DFT results

Ag2SnTe2Se (Cmc21), (100) surface / r²SCAN+rVV10 / surface ionization potential: 5.06 eV
lithium tantalate (Pnma), (011)-oriented surface, terminated by O over a half layer of Li and TaO, from the bulk band edges / DFT-HSE06 / surface ionization potential: 8.76 eV